DFT results

Formula, Symmetry, Case, Method, Remark, γ_surf [J m⁻²]
MgHgSn2P4, I-4, (103) surface, DFT-r2SCAN, may be polar, 0.73
NiAs-type AlP, P63/mmc, "(11-20) surface, AlP-terminated, with AlP beneath", DFT-r2SCAN, -, 0.78